Calculated properties

r2SCAN meta-GGA gives CaZnOS (Cmc21) (remark: signs depend on the cell's orientation) an electronic contribution to the Pockels coefficient r33 of -0.60 pm/V, an electronic contribution to the Pockels coefficient r23 of 0.01 pm/V, an electronic contribution to the Pockels coefficient r51 of 0.24 pm/V, an electronic contribution to the Pockels coefficient r13 of 0.21 pm/V and an electronic contribution to the Pockels coefficient r42 of 0.01 pm/V.